According to r²SCAN shifted to the HSE06 gap + spin-orbit coupling, Na3Bi2InS6 [C2/m] has a zero-frequency electronic refractive index of 2.81, an ε_inf of 7.91, a refractive index at 589 nm of 3.31, a long-wavelength Δn of 0.260, a birefringence value (Δn) at λ = 589 nm of 0.468 and an energy at which direct absorption first reaches 1 per micrometre of 2.26 eV. At the r²SCAN level, Fe2Ni6Au [C2/m] shows a nearest-neighbour Ni–Ni distance of 2.41 Å, a Fe–Ni nearest-neighbor distance of 2.43 Å and a Ni–Au nearest-neighbor distance of 2.57 Å.